Simulation summary

DFT-r2SCAN predicts that LaCaSi4 (I-4m2) has a basal-plane ρe-ph at 300 K of 21.16 micro-ohm cm, a c-axis ρe-ph at 300 K of 83.30 micro-ohm cm, an EPC constant λ of 0.476 and an electronic mean free path at T = 300 K of 7.944 nm.

DFT-r2SCAN gives Cd5Rb (#191) (same cell size and shape as RbAu5) a basal-plane ρe-ph at 300 K of 36.07 micro-ohm cm, a c-axis ρe-ph at 300 K of 12.16 micro-ohm cm, an EPC constant λ of 0.718 and an electronic mean free path at T = 300 K of 7.015 nm.

DFT-r2SCAN gives Cu2Ni3Ba (#191) a basal-plane ρe-ph at 300 K of 26.67 micro-ohm cm, a c-axis ρe-ph at 300 K of 18.75 micro-ohm cm, an EPC constant λ of 0.138 and an electronic mean free path at T = 300 K of 10.70 nm.

DFT-r2SCAN predicts that SnRuLa (#129) has a basal-plane ρe-ph at 300 K of 116.5 micro-ohm cm, a c-axis ρe-ph at 300 K of 101.1 micro-ohm cm, an EPC constant λ of 0.871 and an electronic mean free path at T = 300 K of 1.931 nm.

DFT-PBEsol predicts that Zn5Y (#191) has a basal-plane ρe-ph at 300 K of 22.51 micro-ohm cm, a c-axis ρe-ph at 300 K of 13.96 micro-ohm cm, an EPC constant λ of 0.419 and an electronic mean free path at T = 300 K of 8.067 nm.

DFT-r2SCAN gives Ti3N (#182) (remark: doubtful) a basal-plane ρe-ph at 300 K of 158.5 micro-ohm cm, a c-axis ρe-ph at 300 K of 47.66 micro-ohm cm, an EPC constant λ of 0.255 and an electronic mean free path at T = 300 K of 4.552 nm.

DFT-r2SCAN gives Pd5CaSi (#123) a basal-plane ρe-ph at 300 K of 7.674 micro-ohm cm, a c-axis ρe-ph at 300 K of 7.657 micro-ohm cm, an EPC constant λ of 0.113 and an electronic mean free path at T = 300 K of 29.33 nm.

DFT-PBEsol predicts that Cd4PdSr (#187) (same cell size and shape as SrPdAg4) has a basal-plane ρe-ph at 300 K of 16.44 micro-ohm cm, a c-axis ρe-ph at 300 K of 11.42 micro-ohm cm, an EPC constant λ of 0.474 and an electronic mean free path at T = 300 K of 8.492 nm.